First-principles data

Crystal & Symmetry & System & Theory & Result \\
\hline
21R-SiC & R3m & at 600 K & DFT (r2SCAN) & lattice component of thermal conductivity (κ$_l$) 140 W/(m·K); lattice thermal conductivity without isotope scattering 140 W/(m·K); phonon thermal conductivity for a grain size of 100 nm 60 W/(m·K); thermal diffusivity α (lattice only) 41 mm²/s; volumetric heat capacity at constant volume 3.33 MJ/(m³ K); heat-capacity-weighted relative anharmonic linewidth (% of phonon frequency) 0.38 \\
As2 Ba2 Zn1 & #72 & T = 600 K & r2SCAN+rVV10 & a-axis phonon thermal conductivity κ$_{ph}$ 0.82 W/(m·K); κ$_{lat}$ (b axis) 0.70 W/(m·K); κ$_{ph}$ ∥ c 1.1 W/(m·K) \\
F6 Fe1 V1 & #148 & T = 600 K & r2SCAN+U & a-axis phonon thermal conductivity κ$_{ph}$ 3.5 W/(m·K); κ$_{lat}$ (b axis) 3.5 W/(m·K); κ$_{ph}$ ∥ c 4.9 W/(m·K) \\
Ca1 O3 S1 & #14 & T = 600 K & DFT (r2SCAN) & a-axis phonon thermal conductivity κ$_{ph}$ 1.3 W/(m·K); κ$_{lat}$ (b axis) 2.1 W/(m·K); κ$_{ph}$ ∥ c 2.0 W/(m·K) \\
Ca2YbRuO6 & P21/c & at 300 K & DFT (r2SCAN) & lattice component of thermal conductivity (κ$_l$) 3.9 W/(m·K); lattice thermal conductivity without isotope scattering 3.9 W/(m·K); phonon thermal conductivity for a grain size of 100 nm 2.8 W/(m·K); thermal diffusivity α (lattice only) 1.5 mm²/s; volumetric heat capacity at constant volume 2.66 MJ/(m³ K); heat-capacity-weighted relative anharmonic linewidth (% of phonon frequency) 2.3 \\
LiPrO2 & P21/c & at 300 K & DFT (r2SCAN) & lattice component of thermal conductivity (κ$_l$) 2.9 W/(m·K); lattice thermal conductivity without isotope scattering 2.9 W/(m·K); phonon thermal conductivity for a grain size of 100 nm 2.2 W/(m·K); thermal diffusivity α (lattice only) 1.1 mm²/s; volumetric heat capacity at constant volume 2.63 MJ/(m³ K); heat-capacity-weighted relative anharmonic linewidth (% of phonon frequency) 6.5 \\
MgZnNI & Pnma & at 300 K & DFT (r2SCAN) & a-axis phonon thermal conductivity κ$_{ph}$ 2.9 W/(m·K); κ$_{lat}$ (b axis) 2.9 W/(m·K); κ$_{ph}$ ∥ c 2.0 W/(m·K) \\
Au2 P4 Sr1 & #70 & T = 600 K & DFT (r2SCAN) & lattice component of thermal conductivity (κ$_l$) 1.3 W/(m·K); lattice thermal conductivity without isotope scattering 1.3 W/(m·K); phonon thermal conductivity for a grain size of 100 nm 1.2 W/(m·K); thermal diffusivity α (lattice only) 0.70 mm²/s; volumetric heat capacity at constant volume 1.80 MJ/(m³ K); heat-capacity-weighted relative anharmonic linewidth (% of phonon frequency) 3.8 \\
ZnFeGaO4 & Imma & at 300 K & r2SCAN+U & lattice component of thermal conductivity (κ$_l$) 20 W/(m·K); lattice thermal conductivity without isotope scattering 21 W/(m·K); phonon thermal conductivity for a grain size of 100 nm 8.6 W/(m·K); thermal diffusivity α (lattice only) 6.7 mm²/s; volumetric heat capacity at constant volume 3.01 MJ/(m³ K); heat-capacity-weighted relative anharmonic linewidth (% of phonon frequency) 1.7 \\
FeSn(BO3)2 & P-1 & at 600 K & r2SCAN+U & a-axis phonon thermal conductivity κ$_{ph}$ 7.5 W/(m·K); κ$_{lat}$ (b axis) 7.1 W/(m·K); κ$_{ph}$ ∥ c 5.2 W/(m·K) \\
Al1 In1 S3 & #36 & T = 600 K & r2SCAN+rVV10 & lattice component of thermal conductivity (κ$_l$) 2.7 W/(m·K); lattice thermal conductivity without isotope scattering 2.7 W/(m·K); phonon thermal conductivity for a grain size of 100 nm 1.8 W/(m·K); thermal diffusivity α (lattice only) 1.5 mm²/s; volumetric heat capacity at constant volume 1.80 MJ/(m³ K); heat-capacity-weighted relative anharmonic linewidth (% of phonon frequency) 4.2 \\
Bi1 K1 O2 & #15 & T = 300 K & DFT (r2SCAN) & lattice component of thermal conductivity (κ$_l$) 2.4 W/(m·K); lattice thermal conductivity without isotope scattering 2.4 W/(m·K); phonon thermal conductivity for a grain size of 100 nm 1.7 W/(m·K); thermal diffusivity α (lattice only) 1.2 mm²/s; volumetric heat capacity at constant volume 1.89 MJ/(m³ K); heat-capacity-weighted relative anharmonic linewidth (% of phonon frequency) 4.2 \\
BaSr2O3 & Immm & at 300 K & DFT (r2SCAN) & lattice component of thermal conductivity (κ$_l$) 3.7 W/(m·K); lattice thermal conductivity without isotope scattering 3.7 W/(m·K); phonon thermal conductivity for a grain size of 100 nm 2.4 W/(m·K); thermal diffusivity α (lattice only) 1.8 mm²/s; volumetric heat capacity at constant volume 2.04 MJ/(m³ K); heat-capacity-weighted relative anharmonic linewidth (% of phonon frequency) 4.9 \\
Hf1 La2 O6 Sr1 & #146 & T = 300 K & DFT (r2SCAN) & a-axis phonon thermal conductivity κ$_{ph}$ 5.0 W/(m·K); κ$_{lat}$ (b axis) 5.0 W/(m·K); κ$_{ph}$ ∥ c 3.5 W/(m·K) \\
Ge3 Mn2 O8 & #12 & T = 300 K & r2SCAN+U & a-axis phonon thermal conductivity κ$_{ph}$ 9.5 W/(m·K); κ$_{lat}$ (b axis) 11 W/(m·K); κ$_{ph}$ ∥ c 14 W/(m·K) \\
F7 V1 Y1 & #14 & T = 300 K & r2SCAN+U & lattice component of thermal conductivity (κ$_l$) 2.2 W/(m·K); lattice thermal conductivity without isotope scattering 2.2 W/(m·K); phonon thermal conductivity for a grain size of 100 nm 1.9 W/(m·K); thermal diffusivity α (lattice only) 0.87 mm²/s; volumetric heat capacity at constant volume 2.53 MJ/(m³ K); heat-capacity-weighted relative anharmonic linewidth (% of phonon frequency) 3.7 \\